Computed values

Within SevenNet-l3i5+D3(BJ) (machine-learned potential), Ba2LuBiO6 [Fm-3m] is found to have a cell volume (40 atoms) of 627.9 Å³ and a volume per atom of 15.70 Å³.
Within MACE-MPA-0 (machine-learned potential), MgZn2O3 [Immm] is found to have a cell volume (Z = 2) of 120.0 Å³.
Within r2SCAN+rVV10, monoclinic RhZrTe$_4$ [#11] is found to have a cell volume (Z = 2) of 335.9 Å³.
Within DFT (PBEsol), monoclinic In$_3$NPSb [#8] is found to have a cell volume (Z = 2) of 292.9 Å³.
Within GAM, HfZr2ZnP [Cmc21] (remark: doubtful: it relaxed to a cell whose proportions differ from the given one's by over 8%) is found to have a cell volume of 393.8 Å³ and a number of atoms in the cell of 20.
MoPt2 [Immm] was studied in r2SCAN+rVV10, where its cell volume equals 89.82 Å³ and its number of atoms in the cell equals 6.
tetragonal Fe$_7$Ni$_5$ [#123] was studied in r2SCAN meta-GGA, where its cell volume (Z = 1) equals 135.5 Å³.
Within DFT (PBEsol), Ba2SiSe3S [P21] is found to have a cell volume (Z = 2) of 399.7 Å³.
Within DFT (PBEsol), cubic Rb [#229] is found to have a cell volume of 172.3 Å³ and a number of atoms in the cell of 2.
hexagonal Hf$_2$SnP [#194] was studied in r2SCAN meta-GGA, where its cell volume equals 163.8 Å³ and its number of formula units Z equals 2.
monoclinic NaSbO$_2$ [#15] was studied in r2SCAN meta-GGA, where its cell volume equals 247.4 Å³ and its number of atoms in the cell equals 16.
Ti4CN3 [R-3m] was studied in r2SCAN meta-GGA, where its cell volume (hexagonal axes, 24 atoms) equals 231.4 Å³ and its volume per atom equals 9.640 Å³.